Computed values

Within r²SCAN + SOC, hole transport in MgBaGe in P4/nmm (remark: The undoped crystal's own electrons and holes change the coefficient by 10 μV/K or more up to 10²⁰ per cm³ at 300 K, up to 10²⁰ at 600 K and up to 10²¹ at 900 K, and the second set's often at heavier doping and lower temperature too. Those values hang on the overlap, and on giving electrons and holes the same relaxation time. r2SCAN can close a real gap. HSE06 gives these bands no gap) is found to have a 600 K Seebeck coefficient when doped to 1e+18 carriers per cubic centimeter of 24 μV K⁻¹, a 600 K Seebeck coefficient when doped to 1e+19 carriers per cubic centimeter of 25 μV K⁻¹, a 600 K Seebeck coefficient when doped to 1e+20 carriers per cubic centimeter of 30 μV K⁻¹ and a 600 K Seebeck coefficient when doped to 1e+21 carriers per cubic centimeter of 34 μV K⁻¹.

Within r²SCAN + SOC, holes in SrBiCuSe3 in P21/m (remark: The undoped crystal's own electrons and holes change the coefficient by 10 μV/K or more up to 10¹⁸ per cm³ at 300 K, up to 10¹⁹ at 600 K and up to 10²⁰ at 900 K, and the second set's often at heavier doping and lower temperature too. Those values, of which some even have their sign reversed, hang on the gap, and on giving electrons and holes the same relaxation time. r2SCAN usually makes a gap too narrow. HSE06 gives these bands a gap of 0.93 eV) is found to have a 600 K Seebeck coefficient when doped to 1e+18 carriers per cubic centimeter of -124 μV K⁻¹, a 600 K Seebeck coefficient when doped to 1e+19 carriers per cubic centimeter of 118 μV K⁻¹, a 600 K Seebeck coefficient when doped to 1e+20 carriers per cubic centimeter of 256 μV K⁻¹ and a 600 K Seebeck coefficient when doped to 1e+21 carriers per cubic centimeter of 47 μV K⁻¹.